First-principles data

crystal & symmetry & functional & result \\
\hline
Lu$_3$Sc & P6$_3$/mmc, hexagonal & DFT-r2SCAN & maximum atomic magnetic moment μ$_{max}$ 0.52 μ_B; net magnetization 0.25 T; magnitude of the spin polarization at the Fermi level 12 %; FM stabilisation energy against the most favourable competing order 12 meV per magnetic atom \\
LaMnAlO4 & P4/nmm & r²SCAN+U & maximum atomic magnetic moment μ$_{max}$ 4.10 μ_B; net magnetization 0.00 T; FM stabilisation energy against the most favourable competing order -131.2 meV per magnetic atom \\